Computed values

Formula & Space group & Theory & Position of the reflectivity dip [nm] & Reflectance at the local minimum of the reflection spectrum [%] \\
\hline
ScRh2Ga & P4/mmm & DFT-r2SCAN & 530 & 48 \\
La4Ag3Si & P4/mmm, #123 & DFT-r2SCAN & 670 & 49 \\
ScTi2Pd8 & C2/m, #12 & DFT-r2SCAN & 500 & 53 \\
Y4PNSe2 & P2/m, #10 & DFT-r2SCAN & 570 & 16 \\